Crystal; Space group; System; Theory; Remark; Result
ordered Sn₀.₃Si₀.₇; I-4m2, #119; -1.5% [110] uniaxial strain; GGA-PBEsol; -; minimum optical phonon frequency ω_min at the Γ point (imaginary modes negative) 27.85 1/cm
intermetallic AuAl; P2₁/m, #11; -; r²SCAN; -; "unscreened Drude plasma energy 6.43 eV; minimum unscreened plasma energy over polarizations 5.15 eV; negative of the ratio of the real to the imaginary part of the permittivity at 633 nm 0.03; solar absorptance at zero transmittance 36 %; luminous transmittance of a 10 nm thick film 18 %; mean imaginary dielectric constant ε₂ due to interband transitions at wavelengths of 800 to 2500 nm 20"
La2Pt2Ag3; C2/m; -; r²SCAN; -; theoretical electronic band gap Eg with SOC included 0.00 eV
intermetallic Ni₇Cu₃; C2/m, #12; -; r²SCAN; -; Fermi-level density of states 0.78 per eV per atom
C₁₆H₂₂CdN₄O₈; P-1, #2; free carriers (electrons); r2SCAN+SOC; -; "S at carrier concentration 1e+18 cm⁻³ and T = 900 K -712 μV/K; S at carrier concentration 1e+19 cm⁻³ and T = 900 K -513 μV/K; S at carrier concentration 1e+20 cm⁻³ and T = 900 K -314 μV/K; S at carrier concentration 1e+21 cm⁻³ and T = 900 K -102 μV/K"
intermetallic BaRh₃Zn₂; P6/mmm, #191; -; r²SCAN; -; compression modulus 118 GPa
KFeCr2O8; C2/m; -; r2SCAN+U; -; maximum sphere-projected spin moment 3.99 μ_B
Ni (111) in contact with Li₃PO₄ (010); -; -; r2SCAN+rVV10; this method failed a lab check: a work of adhesion's change between two substrates; "work of separation (WoS) 0.70 J/m^2; work of adhesion (capped at twice the metal surface energy) 0.70 J/m^2; wetting angle θ 136 °"
chromium antimony trisulfide (CrSbS₃); Pnma, #62; -; r2SCAN+rVV10; -; specific heat cv at 298 K 0.415 J/g·K
CoRuIr4; Cmc21; -; r²SCAN; -; "average partial charge on cobalt by Bader partitioning 0.49 e; average partial charge on ruthenium by Bader partitioning 0.24 e; average partial charge on iridium by Bader partitioning -0.18 e"
zinc-blende ZnTe; -; Beᵢ migration, q = +2; r²SCAN; -; 3D migration barrier 0.72 eV
tantalum vanadium carbide TaVC₂; R-3m, #166; -; r²SCAN; -; Fermi-level density of states 0.35 per eV per atom